## InGa5P2As4 in Pm, no. 6
DFT-PBEsol results
hole effective mass mh* harmonically averaged over directions: 0.095 m_0

## FrRb2TaO4 in I-42m
DFT-r2SCAN results
remark: doubtful
hole effective mass mh* harmonically averaged over directions: 6.346 m_0

## Mg3Cd3S4Se2 in P3m1, no. 156, (0001) biaxial strain, ε = +1.5%
GLLB-SC results
hole effective mass mh* harmonically averaged over directions: 0.572 m_0

## Sr4SeTe3 in Cmmm, no. 65, +2.4% uniaxial deformation along [100]
GLLB-SC results
hole effective mass mh* harmonically averaged over directions: 0.480 m_0

## K2SiF2Cl4 in C2/m, no. 12
DFT-r2SCAN results
remark: doubtful
hole effective mass mh* harmonically averaged over directions: 1.466 m_0

## Al2SnSe in I-42d, no. 122
DFT-r2SCAN results
remark: doubtful
hole effective mass mh* harmonically averaged over directions: 0.494 m_0

## Cs2Rb2BeAsP in R3m, no. 160
BEEF-vdW results
hole effective mass mh* harmonically averaged over directions: 1.603 m_0
Hill shear modulus: 5.28 GPa
polycrystalline Young's modulus (Hill): 13.94 GPa
highest zone-center phonon frequency of the computed cell: 791.8 cm^-1
Cs2Rb2BeP2–Cs2Rb2BeAs2 mixing energy (R-3m endmembers as reference): 0.436 meV atom⁻¹
isotropic Poisson ratio (VRH): 0.321

## Br3F in Cmc21, no. 36, pressure: 6 GPa
GLLB-SC results
hole effective mass mh* harmonically averaged over directions: 1.482 m_0

## SrMn2F6 in P-31m, no. 162
DFT-PBEsol results
remark: doubtful
hole effective mass mh* harmonically averaged over directions: 5.489 m_0

## In2SnGeTe6 in P31m, no. 157
r2SCAN+D3(BJ) results
remark: doubtful
hole effective mass mh* harmonically averaged over directions: 0.628 m_0

## Cs2InI5 in P4/mmm, no. 123
DFT (LDA) results
remark: doubtful
hole effective mass mh* harmonically averaged over directions: 0.683 m_0

## La2YCu3O6 in C2/m, no. 12
DFT-r2SCAN results
remark: doubtful
hole effective mass mh* harmonically averaged over directions: 2.022 m_0

## Ag4Cl2IBr in I-4, no. 82
r2SCAN+rVV10 results
hole effective mass mh* harmonically averaged over directions: 0.731 m_0

## Zn8SeTe7 in Pmm2, no. 25
GLLB-SC results
hole effective mass mh* harmonically averaged over directions: 0.214 m_0

## oxammite (C2H10N2O5), pressure: 4 GPa
TASK results
remark: doubtful
hole effective mass mh* harmonically averaged over directions: 3.427 m_0

## Sn2GeSe3 in P3m1, no. 156
DFT-r2SCAN results
remark: doubtful
hole effective mass mh* harmonically averaged over directions: 0.232 m_0